Calculated properties

trigonal Au5Cu4Ge2Sb (P3m1, trigonal) was studied in DFT-PBEsol, where its density of states within about 0.4 eV of the Fermi level equals 0.355 states/eV per atom.
Within r2SCAN with HSE06 band edges, Fe incorporated on the Ta sublattice in monoclinic SrGaTaO5 (C2/c, monoclinic) (in the growth that favours it most) is found to have a formation energy with Fermi level in mid gap of 1.33 eV.
The (010) facet of monoclinic ZnInSnN3 (Cc, monoclinic) was studied in r2SCAN+rVV10, where its surface energy equals 1.65 J/m².
triclinic Cu4Ga3AlSe8 (P1, triclinic) was studied in DFT-HSE06, where its electronic permittivity equals 7.35, its refractive index equals 2.71, its birefringence equals 0.006, its reflectance below the gap equals 0.213 and its electronic polarisability equals 56.5 Å³ per formula unit.
AlTiVO6 (P42nm) was studied in DFT-r2SCAN, where its gap slope with pressure equals -2.2 meV/GPa, its theoretical gap slope with log volume equals 0.48 eV and its hydrostatic bulk modulus equals 216 GPa.
Ni12GaSn3 (P4/mmm) was studied in DFT-r2SCAN, where its magnetic moment equals 0.09 μB per atom.
Zr5Ga2C3 (R-3m) was studied in DFT-r2SCAN, where its magnetic moment equals 0.00 μB per atom.
Pb3CdCl8 (C222) was studied in r2SCAN shifted to the HSE06 gap + SOC, where its refractive index at long wavelengths equals 2.01, its electronic permittivity equals 4.03, its refractive index at 589 nm equals 2.12, its birefringence at long wavelengths equals 0.099, its birefringence at 589 nm equals 0.160 and its onset of direct absorption at 1 per μm equals 2.74 eV.
Within r2SCAN+D3(BJ)-ATM, the (100) facet of tetragonal CaAu2In2 (I4/mmm, tetragonal) (4.3 Å film) is found to have a density of states within about 0.2 eV of the Fermi level of 0.552 states/eV per atom.
Within r2SCAN and HSE06, monoclinic Cs2KMn(CN)6 (P2_1/c, monoclinic) is found to have a strongest infrared line of 2141 cm-1, a strongest infrared line's intensity of 178 km/mol, a total infrared intensity of 1274 km/mol and a highest polar longitudinal frequency of 2163 cm-1.
Within r2SCAN+SOC, monoclinic Sr2In3Sn (Cm, monoclinic) is found to have a volume of 30.2 Å³ per atom.
Pnma Sb2S3(100) on P213 FeSi(110) was studied in r2SCAN+rVV10, where its work of separation equals 1.57 J/m², its shortest distance across equals 2.06 Å and its interface dipole equals -0.88 eV.
monoclinic In2V2O7 (Cm, monoclinic) was studied in r2SCAN+U, where its elastic constant (C44) equals 51.1 GPa, its elastic constant (C55) equals 54.5 GPa, its elastic constant (C66) equals 48.3 GPa, its elastic constant (C15) equals 2.1 GPa, its elastic constant (C25) equals 20.9 GPa and its elastic constant (C35) equals 1.2 GPa.
A neutral O vacancy in LaIr2O6 (P-31m) was studied in DFT-r2SCAN, where its change of the net moment by a vacancy equals 0.00 μB.
Within DFT-r2SCAN, cubic NpP2O7 is found to have an electron density of states mass of 6.6 m_e, an effective density of conduction states at 300 K of 4.3e+20 per cm³, a distance to the next conduction band of its spin of 0.00 eV, a distance to the conduction bottom of the other spin of 0.41 eV, a hole mass of 6.5 m_e and a hole density of states mass of 5.8 m_e.
trigonal LaScIrO6 (P-31c, trigonal) was studied in DFT-r2SCAN, where its distance to the next valence band of its spin equals 0.04 eV.